LaSnC (P4/nmm, no. 129) by GAM -> cell volume 149.8 Å³, number of atoms in the cell 6
moschelite (mercurous iodide) by MACE-MPA-0+D3(BJ) (machine-learned potential) -> cell volume 290.1 Å³, number of atoms in the cell 8, volume per atom 36.26 Å³
MgCaO2 (R-3m) by SevenNet-0 (machine-learned potential) -> cell volume (hexagonal axes) 142.9 Å³, number of formula units Z 3
Na3Sr (Immm, no. 71) by r2SCAN -> cell volume 345.7 Å³, number of formula units Z 2